monoclinic Rb2YScS4 (space group P2/m)
functional: r2SCAN+D3(BJ)-ATM
lowest ω_opt(Γ) (< 0 if imaginary): 66.62 cm^-1
average high-frequency dielectric constant: 4.784
orientationally averaged refractive index in the long-wavelength limit: 2.187

orthorhombic Ti2Co3Al (space group Cmmm)
functional: r²SCAN
lowest ω_opt(Γ) (< 0 if imaginary): 162.8 cm^-1

tetragonal EuLa2Ga3 (space group P4/mmm)
functional: HSE06
lowest ω_opt(Γ) (< 0 if imaginary): 55.13 cm^-1

monoclinic BiSO3F (space group P21/m)
functional: r²SCAN
lowest ω_opt(Γ) (< 0 if imaginary): 41.54 cm^-1